Calculated properties

Gd6BCl12 (space group R-3), 155Gd Mössbauer spectrum | r2SCAN+rVV10 | δ(Gd) relative to the SmPd3 source 0.53 mm/s | quadrupole coupling eQV_zz at the Gd site -2.96 mm/s | V_zz at the Gd nucleus -6.73 ×10²¹ V/m² | η_Q(Gd) 0.69
GdPaO4 (space group R-3m), Gd-155 Mossbauer data | r2SCAN meta-GGA | δ(Gd) relative to the SmPd3 source 0.60 mm/s | quadrupole coupling eQV_zz at the Gd site 0.18 mm/s | V_zz at the Gd nucleus 0.41 ×10²¹ V/m² | η_Q(Gd) 0.01
GdAg3Br6 (space group C2), 155Gd Mössbauer spectrum | r2SCAN+rVV10 | δ(Gd) relative to the SmPd3 source 0.52 mm/s | quadrupole coupling eQV_zz at the Gd site 0.75 mm/s | V_zz at the Gd nucleus 1.70 ×10²¹ V/m² | η_Q(Gd) 0.36
TlGdCu2F8 (space group I422), Gd-155 Mossbauer data | r2SCAN meta-GGA | δ(Gd) relative to the SmPd3 source 0.62 mm/s | quadrupole coupling eQV_zz at the Gd site 2.68 mm/s | V_zz at the Gd nucleus 6.10 ×10²¹ V/m² | η_Q(Gd) 0.00